First-principles data

DFT-r2SCAN predicts that monoclinic Cu$_2$ScSe$_3$ in No. 12 has a unit cell volume of 503.0 Å³, a number of formula units Z of 4 and a volume per atom of 20.96 Å³.
PET-OMat-S (machine-learned potential) predicts that cubic Li$_2$VNbO$_6$ in No. 225 has a unit cell volume of 461.6 Å³, a number of atoms in the cell of 40 and a volume per atom of 11.54 Å³.
DFT (LDA) predicts that In2NSb in R3m has a unit cell volume (hexagonal axes, Z = 3) of 277.5 Å³.
DFT (LDA) gives InAlAsBi in P3m1 a unit cell volume of 115.8 Å³ and a number of formula units Z of 1.
DFT-PBEsol gives monoclinic HfTi$_3$Si$_2$Ge$_2$ in No. 6 a unit cell volume (8 atoms) of 125.2 Å³.
DFT-HSE06 predicts that tetragonal YZn$_3$Ga$_4$ in No. 123 has a unit cell volume (Z = 1) of 146.9 Å³.
WC gives rhombohedral ScBiO$_3$ in No. 161 a unit cell volume (hexagonal axes) of 406.3 Å³, a number of atoms in the cell of 30 and a volume per atom of 13.54 Å³.
DFT-PBEsol gives cubic GeSe a unit cell volume of 171.4 Å³ and a number of formula units Z of 4.
DFT-r2SCAN gives monoclinic ZrHf$_3$Si$_4$ in No. 6 a unit cell volume of 136.6 Å³ and a number of formula units Z of 1.
DFT-r2SCAN gives V2Pd9Au in P4/mmm a unit cell volume of 178.3 Å³ and a number of atoms in the cell of 12.
r2SCAN+rVV10 predicts that triclinic Ag$_3$GaI$_4$ in No. 1 has a unit cell volume of 2586 Å³, a number of atoms in the cell of 80 and a volume per atom of 32.33 Å³.
DFT (LDA) predicts that tetragonal Pb$_2$ZrSnO$_6$ in No. 87 has a unit cell volume of 270.5 Å³, a number of atoms in the cell of 20 and a volume per atom of 13.52 Å³.